We ran HSE06 with spin–orbit coupling on SnRh in P2$_1$3 and found that its Seebeck coefficient S of the undoped material at 300 K is 33 μV K⁻¹, its Seebeck coefficient S of the undoped material at 600 K is 44 μV K⁻¹ and its Seebeck coefficient S of the undoped material at 900 K is 40 μV K⁻¹.
We ran r²SCAN on NaAgPbF6 in P42nm and found that its F 2p electron count per atom (filled states) is 5.6 and its F 2p-band center vs. VBM (occupied states) is -3.94 eV.
We ran r2SCAN+rVV10 with HSE06 band edges on zinc on the magnesium site (ZnMg) in ZnCdMg$_2$Se$_4$ in I$\bar{4}$2m (at the allowed chemical potentials that minimize its formation energy) and found that its formation energy at the VBM for charge state +2 is 0.54 eV and its formation energy at the VBM for charge state 0 is 0.02 eV.
When Mo$_5$V$_6$Ti in Cmmm is calculated with GGA-PBEsol, the DOS within ~0.4 eV of E$_F$ is 1.092 states/eV per atom, the G$_{VRH}$ is 40.92 GPa, the modulus of elasticity (Hill average) is 115.7 GPa, the Voigt-Reuss-Hill Poisson ratio ν$_{VRH}$ is 0.413, the longitudinal acoustic velocity (polycrystalline average) is 5.814 km/s and the speed of sound (shear waves, polycrystal) is 2.234 km/s.
We ran r2SCAN+rVV10 shifted to the HSE06 gap on GaZnKCl$_4$ in P2$_1$/m and found that its absorption threshold for vertical transitions at α = 1 μm⁻¹ is 5.01 eV, its calculated absorption onset energy minus bandgap is 0.24 eV, its absorption threshold for vertical transitions at α = 10 μm⁻¹ is 5.24 eV, its coefficient of direct absorption for 589 nm light is 0.00 per μm and its ideal solar cell efficiency η (thickness L = 0.5 μm, direct absorption) is 0.0 %.
We ran r2SCAN+U on CoZnMg$_{14}$O$_{16}$ in P4/mmm (calculated at 300 K) and found that its median heat-carrier MFP is 190 nm, its median group velocity of heat-carrying phonons is 5.8 km/s and its median relaxation time τ of the heat carriers is 36 ps.
We ran r²SCAN on BaSrMgAg in Amm2 and found that its net magnetization is 0.04 μB per atom.
We ran r2SCAN+rVV10 on NbWTi2Te8 in Pmm2 and found that its calculated density is 7.085 g cm⁻³, its mean NN distance is 2.760 Å, its lattice parameter along the a axis is 3.688 Å, its unit-cell edge length b is 13.88 Å, its unit cell dimension c is 6.378 Å and its mean distance between the titanium site and the 8 closest atoms is 3.000 Å.
When CaMg3Ge2 in C2/m is calculated with r²SCAN, the number of electrons per f.u. not assigned to any atom is 0.14.
When ErBi2O4Cl in P4/mmm (at 600 K) is calculated with r²SCAN, the a-axis lattice thermal conductivity of a single 100 nm grain is 3.8 W m⁻¹ K⁻¹, the lattice contribution to the thermal conductivity along b within one grain of size 100 nm is 3.8 W m⁻¹ K⁻¹ and the lattice thermal conductivity along the c axis within a single 100 nm grain is 0.59 W m⁻¹ K⁻¹.
We ran r2SCAN+rVV10 on BaSr3Ir in Cmcm and found that its ε″ (interband, 3 eV) is 4.5 and its ε″ (interband, 5 eV) is 2.4.
When Sr$_3$O$_2$I$_2$ in C2/m is calculated with r2SCAN+rVV10, the energy spacing of the two uppermost valence bands is 0.30 eV.
When GaV$_4$C$_2$As in P$\bar{6}$m2 is calculated with r²SCAN, the C 2p electron count per atom (filled states) is 3.3, the occupied C 2p band center relative to the Fermi level is -4.65 eV, the As 4s electron count per atom (filled states) is 1.6, the occupied As 4s band center relative to the Fermi level is -12.20 eV, the As 4p electron count per atom (filled states) is 3.6 and the occupied As 4p band center relative to the Fermi level is -4.57 eV.
When the LaScO$_3$–Ba$_x$Pb$_{1-x}$ZrO$_3$ (x = 0.5) heterointerface, pseudomorphic on Ba$_{0.5}$Pb$_{0.5}$ZrO$_3$(001) is calculated with a dielectric-dependent hybrid with spin–orbit coupling, the VBO (first layer relative to the second layer) is -0.363 eV, the calculated E$_g$(first layer) is 5.953 eV and the calculated E$_g$(second layer) is 4.388 eV.
We ran r2SCAN+rVV10 shifted to the HSE06 gap on TeBr4 in C2/c and found that its absorption threshold for vertical transitions at α = 1 μm⁻¹ is 2.99 eV, its calculated absorption onset energy minus bandgap is 0.08 eV, its absorption threshold for vertical transitions at α = 10 μm⁻¹ is 3.06 eV, its coefficient of direct absorption for 589 nm light is 0.00 per μm and its ideal solar cell efficiency η (thickness L = 0.5 μm, direct absorption) is 4.6 %.
We ran r2SCAN with HSE06 band edges on substitutional antimony on the tin site (SbSn) in Sn$_2$Na$_3$ClF$_6$ in R$\bar{3}$c (at the allowed chemical potentials that minimize its formation energy) and found that its formation energy with the Fermi level at midgap is 0.85 eV.